DFT results

Q: What does r2SCAN give for Pd4Zr3Ge2Si2 [Immm]?
A: The reflectance (450 nm) is 50 %, the reflectance (550 nm) is 48 %, the reflectance (633 nm) is 49 % and the reflectance (650 nm) is 49 %.

Task: estimate the r2SCAN result for ZnCu5Ge [Cmmm].
Answer: reflectance (450 nm) 53 %, reflectance (550 nm) 66 %, reflectance (633 nm) 77 % and reflectance (650 nm) 78 %

Task: estimate the r2SCAN result for Ru6Sc5Sb [Immm].
Answer: reflectance (450 nm) 43 %, reflectance (550 nm) 44 %, reflectance (633 nm) 41 % and reflectance (650 nm) 40 %

Q: What does r2SCAN give for RhPtO2 [R-3m]?
A: The reflectance (450 nm) is 37 %, the reflectance (550 nm) is 41 %, the reflectance (633 nm) is 44 % and the reflectance (650 nm) is 44 %.

Task: estimate the r2SCAN result for Sc2AsO2 [I4/mmm].
Answer: reflectance (450 nm) 22 %, reflectance (550 nm) 11 %, reflectance (633 nm) 61 % and reflectance (650 nm) 63 %

Q: What does r2SCAN give for BiGa3In2 [C2/m]?
A: The reflectance (450 nm) is 74 %, the reflectance (550 nm) is 73 %, the reflectance (633 nm) is 74 % and the reflectance (650 nm) is 74 %.

Q: What does r2SCAN give for CuRhBaSb2 [P4/nmm]?
A: The reflectance (450 nm) is 45 %, the reflectance (550 nm) is 40 %, the reflectance (633 nm) is 48 % and the reflectance (650 nm) is 49 %.

Task: estimate the r2SCAN result for Al3Pd2Sm [P6/mmm].
Answer: reflectance (450 nm) 41 %, reflectance (550 nm) 37 %, reflectance (633 nm) 47 % and reflectance (650 nm) 48 %

Q: What does r2SCAN give for AuAg [Pmmn]?
A: The reflectance (450 nm) is 48 %, the reflectance (550 nm) is 81 %, the reflectance (633 nm) is 88 % and the reflectance (650 nm) is 89 %.

Task: estimate the r2SCAN result for Al2ZrSc3 [P4/mmm].
Answer: reflectance (450 nm) 55 %, reflectance (550 nm) 56 %, reflectance (633 nm) 57 % and reflectance (650 nm) 57 %

Task: estimate the r2SCAN result for Pt2NiMg3Y3 [P-62m].
Answer: reflectance (450 nm) 56 %, reflectance (550 nm) 62 %, reflectance (633 nm) 55 % and reflectance (650 nm) 53 %

Q: What does r2SCAN give for NbPdAl2 [P4/mmm]?
A: The reflectance (450 nm) is 54 %, the reflectance (550 nm) is 53 %, the reflectance (633 nm) is 56 % and the reflectance (650 nm) is 56 %.

Task: estimate the r2SCAN result for AuMnZr2 [P4/mmm].
Answer: reflectance (450 nm) 46 %, reflectance (550 nm) 57 %, reflectance (633 nm) 59 % and reflectance (650 nm) 59 %

Task: estimate the r2SCAN result for NiSiAsP2 [Cm].
Answer: reflectance (450 nm) 45 %, reflectance (550 nm) 46 %, reflectance (633 nm) 44 % and reflectance (650 nm) 42 %

Q: What does r2SCAN give for orthorhombic Re2U?
A: The reflectance (450 nm) is 61 %, the reflectance (550 nm) is 64 %, the reflectance (633 nm) is 64 % and the reflectance (650 nm) is 65 %.

Q: What does r2SCAN give for CaLa2Sn5 [Cmcm]?
A: The reflectance (450 nm) is 54 %, the reflectance (550 nm) is 57 %, the reflectance (633 nm) is 60 % and the reflectance (650 nm) is 60 %.

Task: estimate the r2SCAN result for RhMgSi [Pnma].
Answer: reflectance (450 nm) 43 %, reflectance (550 nm) 53 %, reflectance (633 nm) 57 % and reflectance (650 nm) 58 %

Task: estimate the r2SCAN result for GaCu [C2/m].
Answer: reflectance (450 nm) 68 %, reflectance (550 nm) 66 %, reflectance (633 nm) 69 % and reflectance (650 nm) 69 %

Task: estimate the r2SCAN result for ZnAuPt [Amm2].
Answer: reflectance (450 nm) 51 %, reflectance (550 nm) 56 %, reflectance (633 nm) 61 % and reflectance (650 nm) 62 %

Task: estimate the r2SCAN result for Ga4Zn3Ag4 [Pmmm].
Answer: reflectance (450 nm) 78 %, reflectance (550 nm) 77 %, reflectance (633 nm) 79 % and reflectance (650 nm) 80 %

Task: estimate the r2SCAN result for Al4La3Ge6 [P-3m1].
Answer: reflectance (450 nm) 47 %, reflectance (550 nm) 45 %, reflectance (633 nm) 43 % and reflectance (650 nm) 44 %

Q: What does r2SCAN give for InPtY [P-62m]?
A: The reflectance (450 nm) is 51 %, the reflectance (550 nm) is 49 %, the reflectance (633 nm) is 48 % and the reflectance (650 nm) is 48 %.

Task: estimate the r2SCAN result for RhIrIn4 [P4/mmm].
Answer: reflectance (450 nm) 32 %, reflectance (550 nm) 35 %, reflectance (633 nm) 41 % and reflectance (650 nm) 43 %

Task: estimate the r2SCAN result for Pt2Rh2La5 [Cmce].
Answer: reflectance (450 nm) 50 %, reflectance (550 nm) 51 %, reflectance (633 nm) 54 % and reflectance (650 nm) 56 %

Q: What does r2SCAN give for ZnRh2Y [Fm-3m]?
A: The reflectance (450 nm) is 50 %, the reflectance (550 nm) is 53 %, the reflectance (633 nm) is 46 % and the reflectance (650 nm) is 50 %.

Q: What does r2SCAN give for PuNi5 [P6/mmm]?
A: The reflectance (450 nm) is 60 %, the reflectance (550 nm) is 66 %, the reflectance (633 nm) is 63 % and the reflectance (650 nm) is 62 %.

Q: What does r2SCAN give for Sn4Ag3RhSr2 [P-4m2]?
A: The reflectance (450 nm) is 41 %, the reflectance (550 nm) is 54 %, the reflectance (633 nm) is 65 % and the reflectance (650 nm) is 67 %.

Q: What does r2SCAN give for LaCu2Al10 [Fmmm]?
A: The reflectance (450 nm) is 74 %, the reflectance (550 nm) is 76 %, the reflectance (633 nm) is 77 % and the reflectance (650 nm) is 77 %.

Q: What does r2SCAN give for Sn4Ag2Sc3 [C2/m]?
A: The reflectance (450 nm) is 51 %, the reflectance (550 nm) is 56 %, the reflectance (633 nm) is 55 % and the reflectance (650 nm) is 55 %.

Q: What does r2SCAN give for Mg4RhCu [P4/mmm]?
A: The reflectance (450 nm) is 64 %, the reflectance (550 nm) is 62 %, the reflectance (633 nm) is 63 % and the reflectance (650 nm) is 65 %.

Q: What does r2SCAN give for AgPt2Ir [R-3m]?
A: The reflectance (450 nm) is 68 %, the reflectance (550 nm) is 71 %, the reflectance (633 nm) is 72 % and the reflectance (650 nm) is 73 %.

Task: estimate the r2SCAN result for Sn2Pt2Ba [P4/nmm].
Answer: reflectance (450 nm) 44 %, reflectance (550 nm) 61 %, reflectance (633 nm) 67 % and reflectance (650 nm) 67 %